DFT results

formula & symmetry & method & result \\
\hline
C$_{14}$H$_{11}$N$_3$S & C2 & r²SCAN+rVV10 & electric field gradient V$_{zz}$ at S -20.7 ×10²¹ V/m²; asymmetry parameter of the electric field gradient at S 0.91; magnitude of e²qQ/h at the S site 34.8 MHz; highest pure quadrupole resonance frequency of sulfur 19.7 MHz \\
Sr$_2$CeZnS$_5$ & Cmc2$_1$ & DFT (r2SCAN) & electric field gradient V$_{zz}$ at Ce 7.57 ×10²¹ V/m²; asymmetry parameter of the electric field gradient at Ce 0.50; electric field gradient V$_{zz}$ at Zn 6.49 ×10²¹ V/m²; asymmetry parameter of the electric field gradient at Zn 0.56; magnitude of e²qQ/h at the Zn site 19.1 MHz; highest pure quadrupole resonance frequency of zinc 5.45 MHz \\
KH$_2$PO$_2$ & C2/c & DFT (r2SCAN) & electric field gradient V$_{zz}$ at K 1.37 ×10²¹ V/m²; asymmetry parameter of the electric field gradient at K 0.52; magnitude of e²qQ/h at the K site 2.00 MHz; highest pure quadrupole resonance frequency of potassium 1.04 MHz; electric field gradient V$_{zz}$ at H 1.61 ×10²¹ V/m²; asymmetry parameter of the electric field gradient at H 0.04 \\
LaYPTe & R3m & r²SCAN+rVV10 & electric field gradient V$_{zz}$ at La -0.66 ×10²¹ V/m²; asymmetry parameter of the electric field gradient at La 0.00; magnitude of e²qQ/h at the La site 3.29 MHz; highest pure quadrupole resonance frequency of lanthanum 0.706 MHz; electric field gradient V$_{zz}$ at Y -1.80 ×10²¹ V/m²; asymmetry parameter of the electric field gradient at Y 0.00 \\